compound & symmetry & system & functional & remark & surface energy [J/m²] \\
\hline
AgZn$_{2}$AlTe$_{4}$(110) & I$\bar{4}$2m, no. 121 & - & r2SCAN & - & 0.33 \\
Zn$_{3}$Sb$_{2}$(100) & P$\bar{1}$, no. 2 & 4.2 Å thin film & PBEsol & - & 0.38 \\
LaGaTiO$_{5}$(11$\bar{2}$) & C2/c, no. 15 & outermost layer O, subsurface O and O & r2SCAN & - & 0.99 \\
Ta$_{2}$Mo$_{9}$(100) & P$\bar{1}$, no. 2 & 15.5 Å thin film & PBEsol & - & 3.57 \\
YFeRu(101) & Imma, no. 74 & - & r2SCAN & - & 1.89 \\
BaBiFeTiO$_{6}$(001) & Pmc2$_{1}$, no. 26 & - & r²SCAN+U & may be polar & 1.17 \\
Zn$_{3}$SeS$_{2}$(010) & Imm2, no. 44 & - & r2SCAN & - & 0.48 \\
DyCoSn(101) & Pnma, no. 62 & outermost layer DySn, subsurface Dy & r2SCAN & - & 1.07 \\
Cd$_{31}$SnSe$_{24}$S$_{8}$(100) & Cm, no. 8 & - & r2SCAN & - & 0.32 \\
Au$_{4}$Al(110) & P2$_{1}$3, no. 198 & outermost layer Au, subsurface Au, Au, Au and AuAl & r2SCAN & - & 0.97 \\
AgZn4 & Immm & (001) surface, 20.4 Å film & PBEsol & - & 1.33 \\
AgTi3S6 & P-31c & (0001) surface, ending in half a plane of Ag over 3 S & r2SCAN & - & 0.33 \\